Simulation summary

Formula & Symmetry & Theory & Result \\
\hline
lanthanum lutetium oxide & P3m1 & PBE+D3 & unit cell volume (Z = 1) 73.30 Å³ \\
pyrite-type PtSb2 & Pa-3 & WC & conventional cell volume (Z = 4) 276.7 Å³; volume per atom 23.06 Å³ \\
Sc3Zr5N8 & R-3m & r²SCAN & volume of the unit cell (hexagonal axes, Z = 3) 565.9 Å³; volume per atom 11.79 Å³ \\
lithium hexafluorohafnate & P-31m & SCAN+rVV10 & volume of the unit cell 94.12 Å³; number of formula units Z 1 \\
BiAsI3Br3 & P-1 & r²SCAN+D4 & unit cell volume (16 atoms) 614.7 Å³ \\
lanthanum metaborate & C2/c & GGA-PBE & cell volume V (Z = 4) 433.2 Å³ \\
Au2Bi2O2SeS & Imma & SevenNet-l3i5 (machine-learned potential) & cell volume V (32 atoms) 615.1 Å³ \\
CoIn2 & I4/mmm & SevenNet-0 (machine-learned potential) & conventional cell volume 112.8 Å³; number of formula units Z 2 \\
Ga4AlN2As3 & R3m & LDA & unit cell volume (hexagonal axes, Z = 3) 524.2 Å³; volume per atom 17.48 Å³ \\
Cr3Si-type Mo3Al & - & LDA & conventional cell volume 117.9 Å³; number of formula units Z 2 \\
SrCu4In2 & I4/mcm & r²SCAN & unit cell volume 519.1 Å³; number of atoms in the cell 28; volume per atom 18.54 Å³ \\
BaSnCl4 & P4/mmm & r²SCAN & cell volume 180.3 Å³; number of formula units Z 1 \\